Computed values

Q: What does GGA-PBEsol give for KMgBiI₆ (space group P312) (under 3 GPa) (remark: doubtful)?
A: The orientationally averaged effective hole mass (harmonic average) is 0.971 m_0.

Task: estimate the GGA-PBEsol result for LiNbRhIn (space group F4̄3m).
Answer: orientationally averaged effective hole mass (harmonic average) 0.291 m_0

Task: estimate the HSE06+D3(BJ) result for C10H10Cl4N2Pt (space group C2/m) (at 3 GPa) (remark: doubtful).
Answer: orientationally averaged effective hole mass (harmonic average) 3.895 m_0

Q: What does GGA-PBEsol give for alpha-AgSbS2 (space group C2/c) (-2.4% biaxial strain in the (100) plane) (remark: doubtful)?
A: The orientationally averaged effective hole mass (harmonic average) is 0.769 m_0.

Q: What does GGA-PBEsol give for Cs2KRhCl6 (space group Fm-3m)?
A: The orientationally averaged effective hole mass (harmonic average) is 3.566 m_0, the Voigt–Reuss–Hill shear modulus is 10.17 GPa, the Young's modulus E in the Hill approximation is 26.32 GPa, the elastic modulus C11 is 48.94 GPa and the elastic modulus C12 is 7.54 GPa.

Q: What does DFT-LDA give for ordered Ge₀.₂Si₀.₈C (space group P3m1)?
A: The orientationally averaged effective hole mass (harmonic average) is 0.586 m_0.

Task: estimate the MS1 result for MgLa₂SiO₆ (space group C2/m).
Answer: orientationally averaged effective hole mass (harmonic average) 1.728 m_0

Q: What does rVV10 give for Zn₂MnI₆ (space group P3̄1m) (remark: doubtful)?
A: The orientationally averaged effective hole mass (harmonic average) is 0.723 m_0.

Q: What does r2SCAN meta-GGA give for ordered Ga₀.₅Al₀.₅P₀.₂₅Sb₀.₇₅ (space group Cm)?
A: The orientationally averaged effective hole mass (harmonic average) is 0.168 m_0.

Q: What does r2SCAN meta-GGA give for SrNiTeO6 (space group P312)?
A: The orientationally averaged effective hole mass (harmonic average) is 3.228 m_0.

Q: What does r2SCAN meta-GGA give for Zr₃GeO₈ (space group P4̄3m) (remark: doubtful)?
A: The orientationally averaged effective hole mass (harmonic average) is 2.914 m_0.

Q: What does DFT-LDA give for Mg3NbSbO8 (space group R3m) (remark: doubtful)?
A: The orientationally averaged effective hole mass (harmonic average) is 1.258 m_0.

Q: What does optB88-vdW give for CsRbInBr₅ (space group Pmmm) (remark: doubtful)?
A: The orientationally averaged effective hole mass (harmonic average) is 1.111 m_0.

Task: estimate the r2SCAN+D3(BJ) result for NaLiCa2AsP (space group Pm) (2 + 2 superlattice) (remark: doubtful).
Answer: orientationally averaged effective hole mass (harmonic average) 2.428 m_0

Q: What does PBEsol+U give for CdCr₂SnO₆ (space group R3) (remark: doubtful)?
A: The orientationally averaged effective hole mass (harmonic average) is 3.450 m_0.

Task: estimate the MS-B86bl result for Rb₂MgClBr₃ (space group Immm) (remark: doubtful).
Answer: orientationally averaged effective hole mass (harmonic average) 2.381 m_0

Task: estimate the WC result for Rb3K2LiSb2 (space group R-3m) (remark: doubtful).
Answer: orientationally averaged effective hole mass (harmonic average) 1.248 m_0

Task: estimate the HSE06 hybrid DFT result for ordered In₀.₂Al₀.₈Sb₀.₄P₀.₆ (space group Cm) (remark: doubtful).
Answer: orientationally averaged effective hole mass (harmonic average) 0.360 m_0

Q: What does HSE06+D3 give for C₇H₃ClN₂O₂ (space group P1̄) (remark: doubtful)?
A: The orientationally averaged effective hole mass (harmonic average) is 3.224 m_0.

Q: What does rSCAN give for BrI (space group Cmcm)?
A: The orientationally averaged effective hole mass (harmonic average) is 1.458 m_0.

Q: What does GGA-PBEsol give for Bi₂ScAlO₆ (space group R3) (remark: doubtful)?
A: The orientationally averaged effective hole mass (harmonic average) is 1.953 m_0.

Task: estimate the GGA-PBEsol result for AlGa₆As₇ (space group R3m).
Answer: orientationally averaged effective hole mass (harmonic average) 0.087 m_0

Task: estimate the GGA-PBEsol result for YAgSe₂ (space group C2/m) (in the unit cell of YAgS₂).
Answer: orientationally averaged effective hole mass (harmonic average) 0.325 m_0

Task: estimate the r2SCAN+D3(BJ) result for Pt₃Nb₂S₈ (space group P3̄m1) (remark: doubtful).
Answer: orientationally averaged effective hole mass (harmonic average) 1.861 m_0